Calculated properties

With r²SCAN+rVV10 with HSE06 band edges, we obtain for interstitial H in CdAl4Sb4S (R3m) (in the growth that favours it most) a formation energy E_f of the defect with charge +1 for a Fermi level at the top of the valence band of 1.29 eV and a formation energy E_f of the defect with charge -1 for a Fermi level at the top of the valence band of 2.24 eV.

Calculations on Sb on Sn's site in Cu2CdSnTe4 (I-42m) (in the growth that favours it most) with r²SCAN+rVV10 with HSE06 band edges yield a formation energy E_f of the defect with charge +1 for a Fermi level at the top of the valence band of 0.40 eV, a formation energy E_f of the defect with charge 0 for a Fermi level at the top of the valence band of 0.76 eV and a formation energy E_f of the defect with charge -1 for a Fermi level at the top of the valence band of 1.52 eV.